Calculated properties

O12 Rb2 Te3 U1 in R-3m | DFT (r2SCAN) | heat of formation: -1.8 eV atom⁻¹
MgMnTe<sub>2</sub> in P-4m2, tetragonal | DFT (PBEsol) (remark: not the ground state) | max. atomic spin moment m<sub>s</sub>: 4.248 μB | magnetocrystalline anisotropy energy (positive for an easy axis): 0.071 meV/atom | magnetocrystalline anisotropy constant K (K > 0 for an easy axis): 0.355 MJ/m³ | μ<sub>orb</sub> of the most magnetic element: 0.029 μB
AgIn<sub>3</sub>As<sub>2</sub>S<sub>2</sub> in P-4m2, tetragonal | r2SCAN+rVV10 | silver electric field gradient (V<sub>zz</sub>): -1.18 ×10²¹ V/m² | EFG asymmetry (Ag): 0.00 | arsenic electric field gradient (V<sub>zz</sub>): 1.81 ×10²¹ V/m² | EFG asymmetry (As): 0.36 | As quadrupolar coupling constant C<sub>Q</sub> (absolute value): 13.6 MHz | highest zero-field quadrupole resonance frequency of the As nuclei: 6.96 MHz
HgGa<sub>2</sub>P<sub>3</sub>H<sub>3</sub>Te in Cmc2<sub>1</sub>, orthorhombic | HSEsol (remark: without LO-TO splitting) | maximum zone-center phonon frequency (no LO-TO splitting): 2415 cm-1
RaCdSbF in P4/nmm, tetragonal, As substituting for Sb, 1 of 8 replaced | DFT (r2SCAN) | substitution energy: -0.2 eV
SnV<sub>3</sub>O<sub>8</sub> in P1, triclinic | r2SCAN+U | vibrational free energy at 50 K: 74 meV/atom | vibrational free energy at 100 K: 74 meV/atom | vibrational free energy at 200 K: 68 meV/atom | vibrational free energy at 298 K: 55 meV/atom | vibrational free energy at 600 K: -18 meV/atom | vibrational free energy at 1000 K: -169 meV/atom
NaS<sub>2</sub> in I-42d, tetragonal, Cl substituting for S, crystallographic site 16e, x/a = 0.03, y/b = 0.25, z/c = 0.3 | r2SCAN with HSE06 band edges (remark: further charges may be stable) | zero-phonon transition energy for electron capture by the q = 0 defect: 1.40 eV | relaxation energy E<sub>rel</sub> (electron capture, initial charge 0): 0.47 eV | mean energy of the phonons coupled to electron capture by a center of charge 0: 41 meV | lower-bound estimate of the Huang–Rhys parameter S for electron trapping in charge state 0: 11.6 | classical barrier for nonradiative electron capture in the 0 charge state: 0.46 eV | vertical emission energy for radiative electron capture by the 0 state: 0.93 eV
B-type Tb<sub>2</sub>Si<sub>2</sub>O<sub>7</sub> | DFT (r2SCAN) (remark: 4f levels left out) | energy above the ground-state hull: 0.0 meV/atom | mass density: 6.09 g/cm³; vs experiment: density = 5930 kg/m³, or 5.93 g/cm³ (293 K)
Hg4S3Te in P-4m2 | DFT (PBEsol) | heat of formation: -0.2 eV atom⁻¹
AcMn<sub>3</sub>Ga<sub>4</sub>O<sub>12</sub> in Im-3, cubic | hybrid DFT (HSE06) | largest sphere-integrated Mn moment magnitude: 3.37 μB
Cs<sub>2</sub>RbYF<sub>6</sub> in Fm-3m, cubic | hybrid DFT (HSE06) | computed bandgap energy: 8.4 eV
ScBr4 in C2/m | r2SCAN+rVV10 | 3d orbital population per Sc atom (occupied states): 1.5 | 4p orbital population per Br atom (occupied states): 5.3 | mean energy of the filled bromine 4p states measured from the valence band edge: -1.92 eV